formula & space group & case & method & result \\
\hline
Zr$_2$NiRuBi$_2$ & I-42d & 600 K & r2SCAN & frequency below which heat is carried (50%) 56 cm-1; frequency below which heat is carried (90%) 103 cm-1 \\
half-Heusler ScNiBi & F-43m & at 600 K & r2SCAN & frequency below which heat is carried (50%) 60 cm-1; frequency below which heat is carried (90%) 98 cm-1 \\
KScH$_2$As$_2$O$_8$ & C2/c & 300 K & r2SCAN & frequency below which heat is carried (50%) 77 cm-1; frequency below which heat is carried (90%) 343 cm-1 \\
spinel Mg$_2$GeO$_4$ & - & 600 K & r2SCAN & frequency below which heat is carried (50%) 107 cm-1; frequency below which heat is carried (90%) 300 cm-1 \\
SbB$_3$O$_6$ & C2 & 600 K & r2SCAN & frequency below which heat is carried (90%) 635 cm-1 \\
GaAs & P4$_2$/mnm & 300 K & r²SCAN+rVV10 & frequency below which heat is carried (50%) 56 cm-1; frequency below which heat is carried (90%) 119 cm-1 \\
Hf$_3$Pd$_4$Bi$_2$Sb$_2$ & I-42m & 600 K & r2SCAN & frequency below which heat is carried (50%) 34 cm-1; frequency below which heat is carried (90%) 83 cm-1 \\
ordered AlSb$_{0.5}$P$_{0.5}$ & P-4m2 & 600 K & r²SCAN+rVV10 & frequency below which heat is carried (50%) 63 cm-1; frequency below which heat is carried (90%) 138 cm-1 \\